| Compound | Space group | Method | Result |
|---|---|---|---|
| Nd2 O2 Se3 Ti1 | Cmcm | r2SCAN | unit cell volume 680.3 Å³; number of formula units Z 4 |
| P1 S2 Y3 | P-3m1 | PBEsol | cell volume V 125.5 Å³; number of formula units Z 1; volume per atom 20.92 Å³ |
| H5 K1 Zn2 | Pnma | r2SCAN | conventional cell volume 463.0 Å³; number of atoms in the cell 32 |
| Li7N2Br | Amm2 | r2SCAN+rVV10 | conventional cell volume 254.0 Å³; number of atoms in the cell 20; volume per atom 12.70 Å³ |